Calculated properties

Compound	Symmetry	Method	Result
ScAlN2	R-3m	MACE-MPA-0 (machine-learned potential)	volume of the conventional unit cell (hexagonal axes) 240.7 Å³; number of formula units Z 6; volume per atom 10.03 Å³
(C₄H₆O₂)(Br₂)	P1̄	r²SCAN+D4	unit cell volume (14 atoms) 176.1 Å³; volume per atom 12.58 Å³
Ta₃Pb	I4̄2m	DFT (r2SCAN)	unit-cell volume 641.2 Å³; number of formula units Z 8
RuB₂	R3̄m	DFT (r2SCAN)	unit cell volume (hexagonal axes, Z = 3) 80.28 Å³